Computed values

1. intermetallic Ti4NiBi2 in I4/mcm: r2SCAN volume of the conventional unit cell (Z = 4) 544.3 Å³
2. ordered Rb0.5Na0.5N3 in C2/c: r2SCAN volume of the conventional unit cell 570.6 Å³, number of atoms in the cell 32
3. intermetallic BaNi2Sn2 in P4/nmm: r2SCAN volume of the conventional unit cell 221.7 Å³, number of formula units Z 2
4. Ca3ScAlSb4 (calcium scandium aluminum antimonide) in P-4m2: r2SCAN volume of the conventional unit cell (9 atoms) 315.9 Å³
5. Pd5AgSe (palladium silver selenide) in P4/mmm: r2SCAN volume of the conventional unit cell (7 atoms) 113.4 Å³, volume per atom 16.20 Å³
6. SiSn in P-6m2: GFN1-xTB (tight binding) volume of the conventional unit cell 109.1 Å³, number of formula units Z 2
7. Cu3Ta7O19 (copper tantalum oxide) in P63: r2SCAN+U volume of the conventional unit cell 680.3 Å³, number of formula units Z 2, volume per atom 11.73 Å³
8. BaGeP2 in I-42d: MACE-MPA-0 (machine-learned potential) volume of the conventional unit cell 425.5 Å³, number of formula units Z 4, volume per atom 26.60 Å³
9. tungstia in Fd-3m: r2SCAN+U volume of the conventional unit cell (Z = 16) 1076 Å³, volume per atom 16.82 Å³
10. intermetallic VRhZn in P4/nmm: PBEsol volume of the conventional unit cell (Z = 2) 79.08 Å³, volume per atom 13.18 Å³
11. KMnCl3 in P4/mbm: PBEsol (remark: not the ground state) volume of the conventional unit cell 239.1 Å³, number of atoms in the cell 10, volume per atom 23.91 Å³
12. L11 CuNi: MACE-MPA-0 (machine-learned potential) volume of the conventional unit cell (hexagonal axes, Z = 3) 68.20 Å³